DFT results

Compound & Space group & Functional & Result \\
\hline
scheelite-type ZnSrF₄ & - & DFT (PBEsol) & cell volume V 343.4 Å³; number of formula units Z 4 \\
R8 Si & R-3 & Stillinger-Weber (force field) & unit-cell volume (hexagonal axes) 432.0 Å³; number of atoms in the cell 24; volume per atom 18.00 Å³ \\
Nb₅TaN₆ & C2/m, monoclinic & DFT-LDA & unit cell volume (Z = 2) 251.2 Å³; volume per atom 10.47 Å³ \\
ZrSiC₂ & R3m, rhombohedral & r2SCAN meta-GGA & cell volume (hexagonal axes) 160.2 Å³; number of atoms in the cell 12 \\
scheelite-type WBaO₄ & I4₁/a, tetragonal & PBE0 & conventional cell volume (Z = 4) 406.3 Å³ \\
Mg₇K & P6̄m2, hexagonal & DFT (PBEsol) & cell volume 207.7 Å³; number of formula units Z 1; volume per atom 25.97 Å³ \\
Y3C12Sb2 & P-3m1 & rev-vdW-DF2 & unit cell volume (Z = 1) 235.3 Å³ \\
Na₂B₂Se₇ & C2/c, monoclinic & r2SCAN meta-GGA & cell volume (Z = 4) 1057 Å³ \\
Au₂AgLa & I4/mmm, tetragonal & DFT (PBEsol) & volume of the unit cell (Z = 2) 173.1 Å³ \\
Rb2Ni3S4 & Fmmm & DFT (PBEsol) & unit cell volume 777.2 Å³; number of atoms in the cell 36; volume per atom 21.59 Å³ \\
CeMnOTe2 & C2/m & PET-OMat-S (machine-learned potential) & cell volume V 456.3 Å³; number of atoms in the cell 20; volume per atom 22.82 Å³ \\
CuAg₄ & P4/mmm, tetragonal & r2SCAN meta-GGA & unit cell volume (10 atoms) 161.2 Å³ \\
CuAu₂Sr & R3̄m, rhombohedral & SevenNet-l3i5 (machine-learned potential) & cell volume (hexagonal axes) 279.4 Å³; number of atoms in the cell 12; volume per atom 23.28 Å³ \\
NiPrF₆ & P1̄, triclinic & r2SCAN+U & volume of the conventional unit cell (8 atoms) 90.96 Å³; volume per atom 11.37 Å³ \\
Pd₂Li & R3̄m, rhombohedral & rev-vdW-DF2 & unit-cell volume (hexagonal axes) 127.7 Å³; number of atoms in the cell 9 \\
delafossite CuLaO₂ & R3̄m, rhombohedral & DFT (PBE) & volume of the conventional unit cell (hexagonal axes) 223.2 Å³; number of atoms in the cell 12 \\
C11Si & Cm & DFT (PBE) & unit cell volume 156.0 Å³; number of atoms in the cell 24; volume per atom 6.501 Å³ \\
ordered Ga₀.₅Al₀.₅O & R3̄m, rhombohedral & SevenNet-l3i5 (machine-learned potential) & unit cell volume (hexagonal axes, 12 atoms) 135.6 Å³ \\
PtS₂ & Pa3̄, cubic & optB88-vdW & cell volume V (12 atoms) 208.0 Å³ \\
Al₄Rh & R3̄m, rhombohedral & AM05 & volume of the unit cell (hexagonal axes, 15 atoms) 228.5 Å³ \\
Al₂Ni₈P & Immm, orthorhombic & DFT (PBEsol) & volume of the conventional unit cell (Z = 2) 244.8 Å³ \\
TiZnO₃ & Pna2₁, orthorhombic & PET-OMat-S+D3(BJ) (machine-learned potential) & unit-cell volume (20 atoms) 202.5 Å³ \\
NaBa2O & Cmme & DFT (PBE) & volume of the conventional unit cell 712.6 Å³; number of atoms in the cell 16 \\
LuOs2Ge2 & I4/mmm & r2SCAN meta-GGA & unit cell volume 174.3 Å³; number of formula units Z 2 \\